DFT results

1. PdPt5Se12 (No. 12): r2SCAN+rVV10 states at Fermi level with spin-orbit coupling 0.03 per eV per atom
2. TaPt4S7Se3 (No. 156): MS0 density of states within about 0.4 eV of the Fermi level 0.153 states/eV per atom
3. Rb2TlNiF6 (No. 148): HSE sizes of the largest moments within atomic spheres (Ni) 1.72 μB
4. BeO (No. 136), +1% [110] uniaxial strain: HSE lowest optical phonon at the zone centre (negative if imaginary) 195.0 cm⁻¹
5. Sc2BiAs (No. 194): r2SCAN+rVV10 shear modulus 47 GPa, Young's modulus 118 GPa
6. stannite Cu2HgGeS4 (No. 121), temp. 300 K: r²SCAN median free path (heat carriers) 55 nm, median speed (heat carriers) 1.8 km/s, median lifetime (heat carriers) 22 ps
7. Pnnm NiSb2(101) on Fm-3m TiN(100): r2SCAN+rVV10 work of separation 0.963 J/m², shortest distance across 2.92 Å, contact potential 1.92 eV
8. InAl2NAsP (Pm), 1 + 1 superlattice: r²SCAN volume 19.4 Å³/atom
9. Hf3Cu2Zn9 (Immm): r²SCAN interband ε2 (0.5 eV) 87, interband ε2 (0.75 eV) 49, interband ε2 (1 eV) 36, interband ε2 (1.25 eV) 31, interband ε2 (1.5 eV) 22, interband ε2 (2 eV) 15
10. Zr6AsS2 (No. 58): r²SCAN mean Bader charge (Zr) 0.86 e, mean Bader charge (As) -1.88 e, mean Bader charge (S) -1.64 e
11. Ir8Pd (001) surface (No. 139), thickness t = 7.7 Å: r²SCAN work function 5.58 eV
12. CsCo2As2 (Amm2): r²SCAN volume 22.7 Å³/atom
13. Ca2HfVO6 (No. 14): r2SCAN+U rms displacement at 298 K (V, a) 0.058 Å, rms displacement at 298 K (V, b) 0.061 Å, rms displacement at 298 K (V, c) 0.058 Å, rms displacement at 298 K (O, a) 0.079 Å, rms displacement at 298 K (O, b) 0.079 Å, rms displacement at 298 K (O, c) 0.080 Å
14. La6Mg23Si (No. 225): r²SCAN elastic constant (C11) 56.0 GPa, elastic constant (C12) 31.4 GPa, elastic constant (C44) 30.5 GPa
15. Ca3Ni2Si4 (C2/m): r²SCAN elastic constant (C44) 50.5 GPa, elastic constant (C55) 36.9 GPa, elastic constant (C66) 44.8 GPa, elastic constant (C15) 5.0 GPa, elastic constant (C25) -21.9 GPa, elastic constant (C35) 3.0 GPa
16. CaCo2RhSi2 (No. 74): r²SCAN colour CIELAB (L*) 75, colour CIELAB (a*) 0.00, colour CIELAB (b*) 4, colour CIELAB (C*) 4
17. Zr3FeIr2 (No. 65): r²SCAN states at the Fermi level 0.65 per eV per atom
18. Li6WO6 (No. 148): r²SCAN energy above hull 0.0 meV/atom, cohesive energy 4.96 eV/atom, density 4.37 g/cm³, formation energy with spin-orbit coupling -2.301 eV/atom
19. DyCo(CN)6·4H2O (No. 63): r2SCAN+rVV10 field gradient Vzz (Co) 0.33 ×10²¹ V/m², field gradient's asymmetry (Co) 0.31, quadrupole coupling size (Co) 3.31 MHz, highest NQR line (Co) 0.703 MHz
20. La2ScAlS6 (No. 14): r²SCAN energy above hull 28 meV/atom, cohesive energy 5.45 eV/atom, density 4.14 g/cm³
21. Ta4CrMn3 (No. 123): r²SCAN states at the Fermi level 0.32 per eV per atom
22. YZnAsO (R-3m), at 300 K: r²SCAN lattice thermal conductivity within one 100 nm grain (a) 4.0 W/(m K), lattice thermal conductivity within one 100 nm grain (b) 4.0 W/(m K), lattice thermal conductivity within one 100 nm grain (c) 2.2 W/(m K)
23. BaInP (100) surface (No. 62), In-terminated, with In beneath: r2SCAN+rVV10 work function 3.80 eV
24. LiZr2Rh2CuPbSn (No. 160), temperature: 600, bands: hse06, carriers: holes, doping: 19: phonons at Γ and the response to a field (r2SCAN+rVV10) static permittivity, as AMSET was given it 39.4, polar phonon's effective energy 20 meV